Calculated properties

Crystal; Symmetry; Theory; ρ × λ (worst axis) [×10⁻¹⁶ Ω m²]
PtAu; R-3m; r2SCAN; 12.7
Ag2Au; C2/m; r2SCAN; 11.1